CaPS3 (R-3), atomically thin sheet, 3 layers by HSE06+D3 → cleavage energy 0.2 J/m2
VPO5 (P4/nmm), atomically thin sheet, 2 layers by r2SCAN+D3(BJ) → cleavage energy 0.4 J/m2